crystal & symmetry & case & method & remark & result \\
\hline
Y3Rh2Al9 & Immm & - & DFT (r2SCAN) & - & Re(ε) at 633 nm -1.4; imaginary relative permittivity (2nk) at 633 nm 26 \\
V3GaC & Pm-3m & on the lattice of Ti3GaC & DFT (r2SCAN) & - & DOS near EF (about ±0.2 eV) 0.727 states/eV per atom; spin polarization around the Fermi energy 39.46 %; arithmetic mean of the Voigt and Reuss shear moduli 93.24 GPa; E_Hill 204.9 GPa; elastic constant C11 244.0 GPa; elastic constant C12 5.77 GPa \\
HoCoSi2 & Cmcm & - & DFT (r2SCAN) & - & ΔEf -0.76 eV atom⁻¹ \\
V3B8 & C2/m & - & DFT-PBEsol & - & B0 284 GPa \\
Ba3Ga2Al3 & Cmcm & - & DFT (r2SCAN) & - & DOS(EF) 0.43 per eV per atom \\
RhTi3P2 & P-4m2 & - & DFT (r2SCAN) & metallic, and in good metals electrons carry most of the heat & Pugh ratio (K/G) 2.24; longitudinal sound velocity 7.02 km/s; S-wave velocity VS 3.71 km/s; mean sound speed 4.15 km/s; Debye temperature θD 509 K; minimum lattice contribution to the thermal conductivity 1.4 W m-1 K-1 \\
Pd4Zr3Sc & I4/mmm & - & DFT (r2SCAN) & - & d(log moment)/d(log volume) 3.19; hydrostatic bulk modulus 136 GPa \\
Sb2OF8 & P2/c & - & r2SCAN+rVV10 & - & V/N 13.7 Å^3/atom \\
AgSrTe2 & I4/mmm & - & r2SCAN+rVV10 & - & unscreened Drude plasma frequency ħω_p 4.38 eV; unscreened plasma energy (minimum over polarisation directions) 0.08 eV; ħω of the lowest plasmon 1.92 eV; transparency window width above the plasmon energy 0.00 eV; total solar absorptance of an opaque surface 55 %; daylight transmission at 10 nm thickness 75 % \\
AuAgBa4O6 & Cmcm & K-for-Ba substitution, at (0.35, 0, 0) on a 8e lattice site & hybrid DFT (HSE06) & further charges may be stable & acceptor ionization energy (0/1-) 0.05 eV; transition level ε(0/1-) measured down from the CBM 3.01 eV \\
Cr2VC2 & Cmcm & - & r2SCAN + SOC & - & orbital moment of Cr for c-axis magnetisation -0.012 Bohr magnetons \\
NbAl2KO6 & R3 & - & MACE-MPA-0 (machine-learned potential) & - & V/N 11.0 Å^3/atom \\